We ran r²SCAN+U on double perovskite Ba2MnMoO6 [Fm-3m, #225] and found that its calculated lowest direct bandgap is 1.53 eV.

When NbBr5 (niobium(V) bromide) [P-1, #2] is calculated with HSE06, the calculated lowest direct bandgap is 2.50 eV.

When Ac2PtO2 [I4/mmm, #139] is calculated with HSE06, the calculated lowest direct bandgap is 1.86 eV, the ρ_calc is 10.25 g/cm3 and the energy relative to competing phases is 73 meV atom⁻¹.

We ran HSE06 on SrBiO3 [R3, #146] and found that its calculated lowest direct bandgap is 2.05 eV.

When Cs2Ni3Se4 [Fmmm] is calculated with HSE06, the calculated lowest direct bandgap is 2.33 eV.

We ran HSE06 on BI3 (triiodoborane) [P63/m, #176] and found that its calculated lowest direct bandgap is 3.84 eV.

We ran r2SCAN on Ba3ZnMoO7 [Cmcm, #63] and found that its calculated lowest direct bandgap is 2.23 eV.

We ran r2SCAN on AlOF (aluminum fluoride oxide) [Pmmn, #59] and found that its calculated lowest direct bandgap is 6.58 eV.